Simulation summary

β-FeSO4
functional: r2SCAN+U
energy above the convex hull: 0.0 meV per atom
ρ: 3.53 g/cm^3
measured: FeSO4 (phase not stated): density = 3.7 g/cm³

yttrium bismuth vanadium oxide (YBiV2O8) [I-4m2]
functional: r2SCAN meta-GGA
energy above the convex hull: 5 meV per atom
E_coh: 5.91 eV atom⁻¹
ρ: 5.29 g/cm^3
ΔE_f with SOC: -2.652 eV atom⁻¹

sodium lithium cobalt chloride (Na3Li3CoCl8) [R-3m]
functional: r2SCAN+U
energy above the convex hull: 9 meV per atom
ρ: 2.36 g/cm^3

Al(HPO4)(H2PO4)·H2O [P21/c]
functional: r2SCAN+rVV10
energy above the convex hull: 0.0 meV per atom
E_coh: 4.84 eV atom⁻¹
ρ: 2.58 g/cm^3

CsZnCmS3 [Cmcm]
functional: r2SCAN+rVV10
energy above the convex hull: 0.0 meV per atom
E_coh: 4.35 eV atom⁻¹
ρ: 5.44 g/cm^3
M_tot: 0.00 μB per formula unit
ΔE_f with SOC: -1.698 eV atom⁻¹

intermetallic Rb2CaEuBi2 [P-4m2]
functional: r2SCAN+rVV10
energy above the convex hull: 9 meV per atom
E_coh: 2.74 eV atom⁻¹
ρ: 4.97 g/cm^3
ΔE_f with SOC: -0.831 eV atom⁻¹

copper indium hafnium sulfide (CuInHfS3) [P21/m]
functional: r2SCAN meta-GGA
energy above the convex hull: 53 meV per atom
E_coh: 4.67 eV atom⁻¹
ρ: 5.70 g/cm^3
ΔE_f with SOC: -1.080 eV atom⁻¹

C10H12Br4N2Pb [C2/m]
functional: r2SCAN+rVV10
energy above the convex hull: 160 meV per atom
E_coh: 4.51 eV atom⁻¹
ρ: 3.00 g/cm^3
ΔE_f with SOC: -0.232 eV atom⁻¹

ZnBeS2 [R3m]
functional: r2SCAN meta-GGA
energy above the convex hull: 51 meV per atom
E_coh: 3.85 eV atom⁻¹
ρ: 3.39 g/cm^3

calcium magnesium titanium oxide (CaMg2Ti2O7) [Imm2]
functional: r2SCAN meta-GGA
energy above the convex hull: 67 meV per atom
E_coh: 6.11 eV atom⁻¹
ρ: 3.73 g/cm^3

K2TlF3 [C2/m]
functional: r2SCAN meta-GGA
energy above the convex hull: 19 meV per atom
E_coh: 3.63 eV atom⁻¹
ρ: 4.77 g/cm^3
ΔE_f with SOC: -2.531 eV atom⁻¹

C13H14FNO6 [P-1]
functional: r2SCAN+rVV10
energy above the convex hull: 338 meV per atom
E_coh: 4.80 eV atom⁻¹
ρ: 1.56 g/cm^3